First-principles data

Crystal; Space group; Method; Result
tetragonal Cr3Mn4; I4/mmm; DFT (r2SCAN); "unit cell volume (Z = 2) 152.2 Å³; volume per atom 10.87 Å³"
orthorhombic CaPt2B2; Fddd; DFT (PBE); "unit cell volume 627.2 Å³; number of formula units Z 8; volume per atom 15.68 Å³"